{"compound": "BaSrTl₄O₄", "space_group": "#10", "method": "rVV10", "elastic Debye temperature [K]": 174.8}
{"compound": "SrCa₇Co₆Fe₂O₂₄", "space_group": "#38", "method": "r2SCAN+U", "volume [Å³ per atom]": 10.7}
{"compound": "Cd₃S₂Te", "space_group": "#8", "system": "(001) in-plane biaxial strain of +3%", "method": "PBEsol", "hole mass (harmonic mean over directions) [m_e]": 0.263, "energy relative to the unstrained cell [meV/atom]": 12.43, "mean in-plane stress, positive in tension [GPa]": 2.489}
{"compound": "YbNi₂P₂", "space_group": "#69", "method": "r2SCAN", "shear modulus (Hill average) [GPa]": 83.31, "Young's modulus (Hill average) [GPa]": 209.3, "longitudinal speed of sound in a polycrystal [km/s]": 5.456, "transverse speed of sound in a polycrystal [km/s]": 3.125, "elastic Debye temperature [K]": 431.8}
{"compound": "CoPd₂Te₆", "space_group": "#162", "method": "r2SCAN+rVV10", "field gradient Vzz (Co) [×10²¹ V/m²]": 1.60, "field gradient's asymmetry (Co)": 0.00, "quadrupole coupling size (Co) [MHz]": 16.3, "highest NQR line (Co) [MHz]": 3.49, "field gradient Vzz (Pd) [×10²¹ V/m²]": 1.93, "field gradient's asymmetry (Pd)": 0.00}
{"compound": "Ag₂ZrSn", "space_group": "#123", "method": "r2SCAN", "calculated band gap [eV]": 0.00}
{"compound": "YBeF₅", "space_group": "#15", "method": "r2SCAN", "field gradient Vzz (Y) [×10²¹ V/m²]": -3.94, "field gradient's asymmetry (Y)": 0.87, "field gradient Vzz (Be) [×10²¹ V/m²]": -0.072, "field gradient's asymmetry (Be)": 0.51, "quadrupole coupling size (Be) [MHz]": 0.093, "highest NQR line (Be) [MHz]": 0.048}
{"compound": "HfRuRhGe", "space_group": "#119", "method": "r2SCAN", "colour CIELAB (L*)": 75, "colour CIELAB (a*)": 0.00, "colour CIELAB (b*)": -3, "colour CIELAB (C*)": 3}
{"compound": "Pd₂CuZn₃", "space_group": "#164", "method": "r2SCAN", "width of hyperbolic range [eV]": 0.00, "mean interband ε2 from 800 to 2500 nm": 23}
{"compound": "AsOF", "space_group": "#9", "method": "r2SCAN+rVV10", "elastic constant (C46) [GPa]": 0.1}
{"compound": "MgWP₂", "space_group": "#194", "method": "the learned potential PET-MAD, at its own relaxed structure and not DFT's", "volume in a learned potential, at its own relaxed structure [Å³ per atom]": 16.24, "formation energy in a learned potential, at its own relaxed structures [eV per atom]": -0.495, "energy above rivals in a learned potential, at its own relaxed structures [meV per atom]": 86}
{"compound": "NdP₅", "space_group": "#11", "system": "temp. 600 K", "method": "r2SCAN", "lattice thermal conductivity (a) [W/(m K)]": 2.3, "lattice thermal conductivity (b) [W/(m K)]": 3.9, "lattice thermal conductivity (c) [W/(m K)]": 3.4}
{"compound": "CePd2Al8", "space_group": "C2/m", "method": "r2SCAN", "largest spin moment within a sphere [μB]": 0.95}
{"compound": "wurtzite GaN", "space_group": "P63mc", "system": "Be on Ga's site next to Cd on Ga's site", "method": "HSE06", "remark": "the host may rearrange around Be_Ga–Cd_Ga(+1)", "metastable transition level above valence band (+1/0) [eV]": 0.50, "metastable transition level below conduction band (+1/0) [eV]": 2.69}
{"compound": "amorphous Fe72B17Zr11", "method": "r2SCAN", "remark": "a learned potential made the glass", "density [g/cm³]": 7.25}
{"compound": "Cu₂Hg₀.₇₅Fe₀.₂₅GeS₄", "space_group": "#121", "system": "substitutionally disordered alloy", "method": "r2SCAN", "volume [Å³ per atom]": 19.5}
{"compound": "Mn₂Co₂GaGe", "space_group": "#26", "method": "r2SCAN", "density [g/cm³]": 8.07, "energy above competing phases [meV/atom]": 72, "cohesive energy [eV/atom]": 3.96, "states at Fermi level [per eV per atom]": 0.46}
{"compound": "ordered BaSe₀.₅S₀.₅", "space_group": "#166", "system": "p-type transport", "method": "HSE06+SOC", "Seebeck coefficient at 300 K (doping 1e+18 per cm³) [μV/K]": 529, "Seebeck coefficient at 300 K (doping 1e+19 per cm³) [μV/K]": 336, "Seebeck coefficient at 300 K (doping 1e+20 per cm³) [μV/K]": 170, "Seebeck coefficient at 300 K (doping 1e+21 per cm³) [μV/K]": 90}
{"compound": "CrPt₅", "space_group": "#65", "method": "r2SCAN+rVV10", "mean ε2 of the transitions between bands from 800 to 2500 nm": 75.8, "mean absorption of a small sphere in water from 700 to 1350 nm [μm² per μm³]": 2.5, "mean absorption of a small sphere in water from 400 to 700 nm [μm² per μm³]": 11.9}
{"compound": "FeCoZn", "space_group": "#194", "system": "using the FeCoSi cell parameters", "method": "PBEsol+DMFT", "largest lasting moment of a d shell in the paramagnet [μB]": 2.114, "largest instantaneous moment of a d shell [μB]": 2.454}
{"compound": "Ge3Si2O(PO4)6", "space_group": "P-31c", "system": "at 300 K", "method": "r2SCAN", "cubic forces at classical thermal displacements percent of harmonic": 12, "four phonon percent of heat carrying phonons scattering": 17, "tunnelling percent of conductivity": 30}
{"compound": "hexagonal MoS₂(0001) deposited on orthorhombic BaSiN₂(010)", "method": "r2SCAN+rVV10 with HSE06 band edges", "valence offset (film less substrate) [eV]": -0.59, "conduction offset (film less substrate) [eV]": -3.28}
{"compound": "MnVO₄", "space_group": "#74", "method": "r2SCAN+DMFT at 600 K", "magnetic ions' share of the states at the poorer edge of the gap by DMFT, taken as 0 if there is no gap or a wide band sets it [%]": 7}
{"compound": "ErBiW₂O₉", "space_group": "#62", "method": "r2SCAN", "nearest neighbours (W–O) [Å]": 1.77, "nearest neighbours (Er–O) [Å]": 2.22, "nearest neighbours (Bi–O) [Å]": 2.23}
{"compound": "Pt(111)/single-layer PbI₂", "method": "r2SCAN+rVV10", "unrelaxed work of separation [J/m²]": 0.559, "spacing [Å]": 2.815, "work function of the contact [eV]": 5.832, "change of vacuum level on adding the sheet [eV]": -1.175}
{"compound": "HgCd₂Se₃", "space_group": "#9", "system": "Se interstitial", "method": "r2SCAN+rVV10 with HSE06 band edges", "unpaired electrons (charge +2)": 0.00, "unpaired electrons (charge +1)": 1, "unpaired electrons (charge 0)": 0.00}
{"compound": "Cu₃(TeO₃)Cl₃", "space_group": "#2", "method": "r2SCAN", "energy of formation [eV per atom]": -0.84}
{"compound": "TiVSn₂S₈", "space_group": "#10", "system": "atomically thin sheet, layer count 1", "method": "rVV10", "remark": "doubtful: the cells may differ in a second way, such as a distortion that only some of them made, so their differences needn't come from the stated change", "work function [eV]": 6.29}
{"compound": "Na₃CaIn₃Cl₈", "space_group": "#166", "method": "r2SCAN+rVV10", "mean electron mass [electron masses]": 0.61}
{"compound": "SrCaCoN₂", "space_group": "#12", "system": "temp. 300 K", "method": "r2SCAN", "cubic forces at classical thermal displacements percent of harmonic": 21, "four phonon percent of heat carrying phonons scattering": 6, "tunnelling percent of conductivity": 3}
{"compound": "NaZn₂(SeO₃)₂(OH)", "space_group": "#62", "method": "r2SCAN", "energy above hull [meV/atom]": 0.0, "cohesive energy [eV/atom]": 3.72, "density [g/cm³]": 4.21, "expt.": "NaZn2(SeO3)2(OH) (orthorhombic): density = 4.18 g/cm³ (single crystal, calculated from X-ray cell)"}
{"compound": "Hf₂ZnAl₅", "space_group": "#55", "method": "r2SCAN", "states at Fermi level with spin-orbit coupling [per eV per atom]": 0.28, "cohesive energy with spin-orbit coupling [eV/atom]": 4.36}